First-principles data

Calculations on LiCsBr2 (#129) with revPBE+D3(BJ) yield a conventional cell volume of 268.5 Å³ and a number of formula units Z of 2.
Calculations on ScFr3O3 (#12) with r2SCAN+rVV10 yield a cell volume of 726.6 Å³ and a number of atoms in the cell of 28.
With r2SCAN+rVV10+SOC, we obtain for tin monoselenide (#166) a cell volume (hexagonal axes) of 343.5 Å³, a number of formula units Z of 6 and a volume per atom of 28.62 Å³.
With PET-MAD-S 1.6 (machine-learned potential), we obtain for Ru8Si9Ge3 (#5) a volume of the conventional unit cell of 568.8 Å³, a number of formula units Z of 2 and a volume per atom of 14.22 Å³.
With WC, we obtain for Cs2PdI6 (Fm-3m) a unit-cell volume (36 atoms) of 1398 Å³.
Calculations on zirconium disulfide (#227) with MS-PBEl yield a volume of the conventional unit cell of 1173 Å³ and a number of atoms in the cell of 48.
With HSEsol, we obtain for SnInCl3 (#33) a cell volume V of 642.0 Å³ and a number of atoms in the cell of 20.
Calculations on wurtzite beryllium oxide with PET-OMAD-S+D3(BJ) (machine-learned potential) yield a cell volume (4 atoms) of 27.03 Å³ and a volume per atom of 6.758 Å³.
With PET-MAD-S 1.6 (machine-learned potential), we obtain for SnNaIBr2 (#123) a unit cell volume (Z = 1) of 205.0 Å³ and a volume per atom of 41.00 Å³.
Calculations on Mo2Er2C3 (#12) with r²SCAN yield a cell volume V (Z = 2) of 202.2 Å³.
With r2SCAN+U, we obtain for angelellite (Fe4O11As2) a unit-cell volume (17 atoms) of 191.1 Å³.
With GFN1-xTB (tight binding), we obtain for ZrGeSi4N8 (#216) a unit cell volume (Z = 4) of 547.0 Å³.
Calculations on InCd2AgSe2S2 (#8) with r2SCAN+rVV10 yield a unit cell volume of 420.3 Å³ and a number of atoms in the cell of 16.
Calculations on Sc4SiGeO10 (I-4m2) with HSE06 yield a cell volume (32 atoms) of 409.8 Å³.
With SCAN+rVV10, we obtain for SiTe3 (#123) a unit cell volume of 113.1 Å³ and a number of atoms in the cell of 4.
With SevenNet-l3i5 (machine-learned potential), we obtain for thallium cadmium fluoride (#221) a cell volume V of 90.95 Å³ and a number of atoms in the cell of 5.